DFT results

DFT-r2SCAN run on Co8N [#225] finished: colour CIELAB (L*) = 82, colour CIELAB (a*) = -3
DFT-r2SCAN run on GaIn2Au6 [#164] finished: colour CIELAB (L*) = 79, colour CIELAB (a*) = 5, colour CIELAB (b*) = -4, colour CIELAB (C*) = 6
DFT-r2SCAN run on Mg2YCa [#225] finished: colour CIELAB (L*) = 76, colour CIELAB (a*) = 0.00, colour CIELAB (b*) = -1, colour CIELAB (C*) = 1
DFT-r2SCAN run on Mo2NbGe6 [#21] finished: colour CIELAB (L*) = 80, colour CIELAB (a*) = -1, colour CIELAB (b*) = 3, colour CIELAB (C*) = 3
DFT-r2SCAN run on Ho5Mg24 [I-43m] finished: colour CIELAB (L*) = 87, colour CIELAB (a*) = 4, colour CIELAB (b*) = 1, colour CIELAB (C*) = 4
DFT-r2SCAN run on Zn4AuLa [#63] finished: colour CIELAB (L*) = 83, colour CIELAB (a*) = 3, colour CIELAB (b*) = 3, colour CIELAB (C*) = 5
DFT-r2SCAN run on Pd2SrSi2 [#70] finished: colour CIELAB (L*) = 77, colour CIELAB (a*) = 1, colour CIELAB (b*) = 20, colour CIELAB (C*) = 20
DFT-r2SCAN run on Zn4Au3Ag4 [#44] finished: colour CIELAB (L*) = 91, colour CIELAB (a*) = -1, colour CIELAB (b*) = 5, colour CIELAB (C*) = 5
DFT-r2SCAN run on ScCoC [C2/m] finished: colour CIELAB (L*) = 76, colour CIELAB (a*) = 0.00, colour CIELAB (b*) = 2, colour CIELAB (C*) = 2
DFT-r2SCAN run on Au3CuY2Ge4 [#115] finished: colour CIELAB (L*) = 79, colour CIELAB (a*) = -1, colour CIELAB (b*) = 2, colour CIELAB (C*) = 2
DFT-r2SCAN run on AlZn5Zr6 [#71] finished: colour CIELAB (L*) = 81, colour CIELAB (a*) = -2, colour CIELAB (b*) = 2, colour CIELAB (C*) = 3
DFT-r2SCAN run on Zn6Rh5 [#71] finished: colour CIELAB (L*) = 80, colour CIELAB (a*) = -1, colour CIELAB (b*) = 5, colour CIELAB (C*) = 5
DFT-r2SCAN run on Ru2Mg3Y4 [#10] finished: colour CIELAB (L*) = 78, colour CIELAB (a*) = 3, colour CIELAB (b*) = 2, colour CIELAB (C*) = 4
DFT-r2SCAN run on Sc2MgRh4Ga [R-3m] finished: colour CIELAB (L*) = 74, colour CIELAB (a*) = 7, colour CIELAB (b*) = 3, colour CIELAB (C*) = 8
DFT-r2SCAN run on AlSc4Ge7 [#119] finished: colour CIELAB (L*) = 79, colour CIELAB (a*) = -1, colour CIELAB (b*) = 3, colour CIELAB (C*) = 3
DFT-r2SCAN run on Pd3ZnB [Cc] finished: colour CIELAB (L*) = 75, colour CIELAB (a*) = 1, colour CIELAB (b*) = 2, colour CIELAB (C*) = 2
DFT-r2SCAN run on ZrNiAl2 [R-3m] finished: colour CIELAB (L*) = 76, colour CIELAB (a*) = -1, colour CIELAB (b*) = -2, colour CIELAB (C*) = 2
DFT-r2SCAN run on Sn2AgCuLa [#119] finished: colour CIELAB (L*) = 77, colour CIELAB (a*) = 0.00, colour CIELAB (b*) = 0.00, colour CIELAB (C*) = 0.00
DFT-r2SCAN run on Pt3Mg5 [#12] finished: colour CIELAB (L*) = 80, colour CIELAB (a*) = 5, colour CIELAB (b*) = 3, colour CIELAB (C*) = 6
r²SCAN+rVV10 run on ZrCu3Te4 [#215] finished: colour CIELAB (L*) = 64, colour CIELAB (a*) = -6, colour CIELAB (b*) = -8, colour CIELAB (C*) = 10
DFT-r2SCAN run on Pt3NiCa2Sb4 [#115] finished: colour CIELAB (L*) = 71, colour CIELAB (a*) = 7, colour CIELAB (b*) = 3, colour CIELAB (C*) = 8
DFT-r2SCAN run on Ga8RhY2 [#123] finished: colour CIELAB (L*) = 83, colour CIELAB (a*) = 0.00, colour CIELAB (b*) = -1, colour CIELAB (C*) = 1
DFT-r2SCAN run on D019 YMg3 [P63/mmc] finished: colour CIELAB (L*) = 84, colour CIELAB (a*) = 1, colour CIELAB (b*) = 8, colour CIELAB (C*) = 8
DFT-r2SCAN run on IrVGe [#187] finished: colour CIELAB (L*) = 77, colour CIELAB (a*) = 3, colour CIELAB (b*) = -5, colour CIELAB (C*) = 6